First-principles data

With vdW-DF-cx, we obtain for NaLiMgSe2 [No. 119] a lowest optical phonon at the zone centre (negative if imaginary) of 43.41 cm⁻¹.
With SevenNet-l3i5+D3(BJ) (machine-learned potential), we obtain for Cd2Al2Se5 [No. 164] (on the lattice of Mg2Al2Se5) a lowest optical phonon at the zone centre (negative if imaginary) of 30.40 cm⁻¹.